[DFT-r2SCAN] V2Au3Sb4 (space group P63/mmc): energy above hull = 62 meV/atom, cohesive energy = 3.39 eV/atom, states at Fermi level = 0.38 per eV per atom, unenhanced Sommerfeld coefficient = 8.01 mJ/(mol K²), density = 10.27 g/cm³, formation energy with spin-orbit coupling = -0.084 eV/atom
[DFT-r2SCAN] rhombohedral intermetallic Zr₃WFe₈ (space group R3m): energy above hull = 84 meV/atom, cohesive energy = 5.27 eV/atom, states at Fermi level = 0.60 per eV per atom, unenhanced Sommerfeld coefficient = 17.0 mJ/(mol K²), density = 8.70 g/cm³, formation energy with spin-orbit coupling = -0.069 eV/atom
[DFT-r2SCAN] hexagonal GaHf₄C₂Se (space group P6̄m2): energy above hull = 21 meV/atom, cohesive energy = 6.82 eV/atom, states at Fermi level = 0.18 per eV per atom, unenhanced Sommerfeld coefficient = 3.36 mJ/(mol K²), density = 11.47 g/cm³, formation energy with spin-orbit coupling = -1.065 eV/atom
[DFT-r2SCAN] tetragonal Pd₂Sr₃BaO₄F₄ (space group P4mm): energy above hull = 63 meV/atom, cohesive energy = 5.00 eV/atom, states at Fermi level = 0.22 per eV per atom, unenhanced Sommerfeld coefficient = 7.4 mJ/(mol K²), density = 5.76 g/cm³